DFT results

## trigonal Se in P3121
DFT-PBE results
frequency of the lowest Γ-point optical mode (negative values denote imaginary frequencies): 91.07 cm⁻¹

## HfMoTi2N4 in I-4m2
DFT-PBEsol results
frequency of the lowest Γ-point optical mode (negative values denote imaginary frequencies): -90.57 cm⁻¹

## TiAg3 in P4/mmm, #123
DFT-PBEsol results
frequency of the lowest Γ-point optical mode (negative values denote imaginary frequencies): 85.98 cm⁻¹
300 K lattice-scattering resistivity in the basal plane: 19.25 μΩ cm
c-axis resistivity due to electron-phonon scattering at room temperature: 23.29 μΩ cm
dimensionless electron–phonon coupling λel-ph: 0.504
electron mean free path at room temperature: 6.172 nm

## CdCuP in P6_3/mmc, #194
DFT-PBEsol results
frequency of the lowest Γ-point optical mode (negative values denote imaginary frequencies): -48.77 cm⁻¹

## TiRuCN in P3m1, #156
PET-OMat-S (machine-learned potential) results
frequency of the lowest Γ-point optical mode (negative values denote imaginary frequencies): -77.83 cm⁻¹

## SiTi3N2 in Amm2, #38
DFT (r2SCAN) results
frequency of the lowest Γ-point optical mode (negative values denote imaginary frequencies): 121.5 cm⁻¹

## antiperovskite Sc3InN
DFT-PBE results
frequency of the lowest Γ-point optical mode (negative values denote imaginary frequencies): 146.6 cm⁻¹

## ordered Sc0.5In0.5N in P4/mmm, #123, -2% biaxial strain in the (001) plane
DFT-PBEsol results
frequency of the lowest Γ-point optical mode (negative values denote imaginary frequencies): 156.9 cm⁻¹